Simulation summary

cubic zinc sulfide (110)/boron subarsenide (10-11) interface; r2SCAN+rVV10; minimum interfacial distance 1.93 angstrom; interfacial dipole shift -1.22 eV
ruthenium aluminide (100)/sodium magnesium fluoride (001) interface; r2SCAN+rVV10; minimum interfacial distance 2.16 angstrom; interfacial dipole shift 0.63 eV
MgAu(100)/zinc antimonate (100) interface; r2SCAN+rVV10; minimum interfacial distance 1.94 angstrom; interfacial dipole shift -3.04 eV
Nb3Si2(110)/barium calcium tungstate (112) interface; r2SCAN+rVV10; minimum interfacial distance 1.74 angstrom; interfacial dipole shift 1.57 eV
silver(100)/cobalt(II) fluoride (110) interface; r2SCAN+rVV10; minimum interfacial distance 2.53 angstrom; interfacial dipole shift -0.836 eV
tungsten carbide (10-10)/VFeSb(100) interface; r2SCAN+rVV10; minimum interfacial distance 1.91 angstrom; interfacial dipole shift 1.36 eV
zirconium trialuminide (001)/AlGaAs2(001) [zincblende (100)] interface; r2SCAN+rVV10; minimum interfacial distance 2.81 angstrom; interfacial dipole shift -0.51 eV
Cmcm NiB(111) on P-4m2 Ga2AsP(100) [zincblende (110)]; r2SCAN+rVV10; minimum interfacial distance 1.94 angstrom; interfacial dipole shift 0.59 eV
lead telluride (100)/cubic carbon(100) interface; r2SCAN+rVV10; minimum interfacial distance 2.17 angstrom
bcc tungsten(110)/lanthanum oxyfluoride (101) interface; r2SCAN+rVV10; minimum interfacial distance 1.92 angstrom; interfacial dipole shift 1.54 eV
copper niobium selenide (110)/Ga2AsP(100) [zincblende (110)] interface; r2SCAN+rVV10; minimum interfacial distance 2.20 angstrom
silica(100) (P41212)/barium stannate (110) interface; r2SCAN+rVV10; minimum interfacial distance 1.62 angstrom; interfacial dipole shift 1.77 eV